DFT results

Bi2 Cl8 S2 Zn3 [C2/m] by r²SCAN+D3(BJ) => unit-cell volume 709.0 Å³, number of atoms in the cell 30
Ca2Hg2Po [P-3m1] by DFT (r2SCAN) => unit-cell volume 445.9 Å³, number of atoms in the cell 15, volume per atom 29.73 Å³
C2 Ga1 V3 [P63/mmc] by DFT (PBEsol) => unit-cell volume 127.4 Å³, number of atoms in the cell 12
O6 Pt2 Sn1 [C2/m] by HSE06+D3 => unit-cell volume 221.4 Å³, number of formula units Z 2
Li15 Mn1 O8 [Pm] by DFT (r2SCAN) => unit-cell volume 202.8 Å³, number of formula units Z 1, volume per atom 8.450 Å³
As7 Cu9 La2 Mn3 [P-6] by DFT (r2SCAN) => unit-cell volume 342.1 Å³, number of formula units Z 1, volume per atom 16.29 Å³
Pb3ZnS2Te2 [R3m] by PET-OMat-S (machine-learned potential) => unit-cell volume (hexagonal axes, 24 atoms) 878.5 Å³
Cl2 Cs1 Na1 [Cmcm] by DFT (r2SCAN) => unit-cell volume 493.3 Å³, number of formula units Z 4
Cd3Zn2S5 [I4/mmm] by SevenNet-l3i5 (machine-learned potential) => unit-cell volume (20 atoms) 386.8 Å³
B1 O4 V1 [I-4] by r²SCAN+rVV10 => unit-cell volume (12 atoms) 159.2 Å³
samarium monotelluride (SmTe) [Fm-3m] by PET-OMat-S (machine-learned potential) => unit-cell volume 248.0 Å³, number of atoms in the cell 8
Hf1 Ru3 [Cmcm] by DFT (r2SCAN) => unit-cell volume (16 atoms) 253.1 Å³
A15 Ta3Au by hybrid DFT (HSE06) => unit-cell volume (Z = 2) 141.7 Å³, volume per atom 17.72 Å³
Rb2 Se2 [P-62m] by r²SCAN+rVV10 => unit-cell volume 457.6 Å³, number of formula units Z 3
Nb2NiAl3 [P63/mmc] by hybrid DFT (HSE06) => unit-cell volume (12 atoms) 176.4 Å³, volume per atom 14.70 Å³
Cl6 Na1 Rb2 Tl1 [Fm-3m] by r²SCAN+rVV10 => unit-cell volume (40 atoms) 1147 Å³